Calculated properties

* Hf₀.₅Zr₀.₅O₂ in #61, statistically disordered mixed crystal: r²SCAN ΔH_mix 0.4 meV atom⁻¹, interaction parameter Ω 0.005 eV per shared site, crystal density 8.27 g cm⁻³, volume in excess of the Vegard's law prediction 0.0 %
* NbTiAlC in P63/mmc, random alloy: r²SCAN ΔH_mix -16.8 meV atom⁻¹, interaction parameter Ω -0.134 eV per shared site, crystal density 5.26 g cm⁻³, volume in excess of the Vegard's law prediction -0.2 %
* GdTi0.25Sc0.75O3 in Pnma, random alloy: r2SCAN+U ΔH_mix 3.3 meV atom⁻¹, interaction parameter Ω 0.089 eV per shared site, net magnetic spin moment μ_spin 1.35 μ_B/atom, crystal density 6.75 g cm⁻³, volume in excess of the Vegard's law prediction 0.0 %
* Ge0.75Zn0.25Se in Pnma, random alloy: r2SCAN+rVV10 ΔH_mix 57.4 meV atom⁻¹, interaction parameter Ω 0.613 eV per shared site, crystal density 5.07 g cm⁻³, volume in excess of the Vegard's law prediction 2.1 %
* Sc₂S₂.₆₅Se₀.₃₅ in #70, statistically disordered mixed crystal: r²SCAN ΔH_mix 2.8 meV atom⁻¹, interaction parameter Ω 0.046 eV per shared site, crystal density 3.10 g cm⁻³, volume in excess of the Vegard's law prediction 0.0 %
* Ge₀.₆₂₅Zn₀.₃₇₅Se in #62, statistically disordered mixed crystal: r2SCAN+rVV10 (remark: The cell didn't keep the structure that is given, since its atoms moved up to 1.7 Å from their sites and it was strained by 10%, so its values are those of a distorted form; The semilocal gap was 0.05 eV narrower at other k-points than at the end members' valleys, so the gap is too wide by about that) ΔH_mix 80.1 meV atom⁻¹, interaction parameter Ω 0.683 eV per shared site, crystal density 5.13 g cm⁻³, volume in excess of the Vegard's law prediction 1.2 %
* Sr₄Hf₁.₁₄₃Ti₁.₈₅₇O₁₀ in #139, statistically disordered mixed crystal: r²SCAN ΔH_mix 5.4 meV atom⁻¹, interaction parameter Ω 0.130 eV per shared site, crystal density 5.90 g cm⁻³, volume in excess of the Vegard's law prediction 0.0 %
* Ta2.25Nb0.75B2 in P4/mbm, random alloy: r²SCAN ΔH_mix -0.1 meV atom⁻¹, interaction parameter Ω -0.001 eV per shared site, crystal density 13.14 g cm⁻³, volume in excess of the Vegard's law prediction 0.0 %
* Sr3Si0.875Ge0.125O in Pnma, random alloy: r2SCAN+rVV10 ΔH_mix 0.0 meV atom⁻¹, interaction parameter Ω 0.000 eV per shared site, crystal density 4.09 g cm⁻³, volume in excess of the Vegard's law prediction 0.0 %